[DFT-LDA] CsK2I3 (P-3m1) (remark: without LO-TO splitting): highest phonon wavenumber at q = 0 (without LO–TO splitting) = 138 cm-1